With G₀W₀@r²SCAN, with the vacuum from r²SCAN, we obtain for a (01-12)-oriented surface of magnesium cyanamide (MgCN2) (R-3m) a surface ionisation potential of the most stable crystal face from one-shot GW of 7.20 eV and a surface one-shot GW electron affinity at the most stable facet of 0.45 eV. With band alignment in G0W0 (on r²SCAN's bands), we obtain for a PbSb2O6-type strontium metaantimonate(0001) slab (remark: about 2.6 eV more on a face of like energy) a surface ionisation potential of the most stable crystal face from one-shot GW of 6.71 eV and a depth of the G0W0 quasiparticle conduction band edge below the vacuum level of 0.98 eV.